DFT results

According to DFT-PBE, HfW3N4 (space group Cmmm, #65) has a conventional cell volume of 169.7 Å³ and a number of atoms in the cell of 16.
At the PET-OMAD-S+D3(BJ) (machine-learned potential) level, MgGa2SiN4 (space group I-42m, #121) shows a conventional cell volume of 172.7 Å³ and a number of formula units Z of 2.
According to r2SCAN+rVV10, Rb3ScBr6 (space group P21/c, #14) has a conventional cell volume (Z = 4) of 1375 Å³ and a volume per atom of 34.37 Å³.
According to DFT-PBE, TaW2Mo2 (space group I4/mmm, #139) has a conventional cell volume of 163.8 Å³ and a number of atoms in the cell of 10.
At the DFT (LDA) level, TlScF4 (space group P4/mmm) shows a conventional cell volume (6 atoms) of 99.28 Å³ and a volume per atom of 16.55 Å³.
According to PET-OMat-S (machine-learned potential), ordered Cd0.4Zn0.6Se (space group I-4m2, #119) has a conventional cell volume of 520.1 Å³ and a number of atoms in the cell of 20.
At the r2SCAN+rVV10 level, Sc3Bi2Te (space group C2/m, #12) shows a conventional cell volume of 631.2 Å³ and a number of atoms in the cell of 24.
At the MACE-MPA-0 (machine-learned potential) level, TiTa2NbCo8 (space group P3m1, #156) shows a conventional cell volume (12 atoms) of 152.4 Å³ and a volume per atom of 12.70 Å³.
According to r2SCAN+rVV10, Hf3TiC4 (space group Cmmm, #65) has a conventional cell volume of 189.8 Å³ and a number of formula units Z of 2.
According to DFT (r2SCAN), rock-salt TiC (space group Fm-3m, #225) has a conventional cell volume (Z = 4) of 81.06 Å³ and a volume per atom of 10.13 Å³.
At the DFT (r2SCAN) level, Rb4SiCN4 (space group C2/m, #12) shows a conventional cell volume of 458.0 Å³, a number of formula units Z of 2 and a volume per atom of 22.90 Å³.
At the DFT-PBEsol level, zinc-blende SnGe shows a conventional cell volume of 228.8 Å³ and a number of formula units Z of 4.
At the hybrid DFT (HSE06) level, Lu2PdAg (space group P4/mmm, #123) shows a conventional cell volume (4 atoms) of 86.59 Å³ and a volume per atom of 21.65 Å³.
At the r2SCAN+rVV10 level, C14H14N2Na2O5 (space group Pc, #7) shows a conventional cell volume (74 atoms) of 663.0 Å³ and a volume per atom of 8.960 Å³.
At the DFT (r2SCAN) level, Ta2TiC3 (space group Immm, #71) shows a conventional cell volume (Z = 2) of 129.6 Å³.
At the DFT (r2SCAN) level, CdIn2GeN4 (space group Pmn21, #31) shows a conventional cell volume (Z = 2) of 229.4 Å³.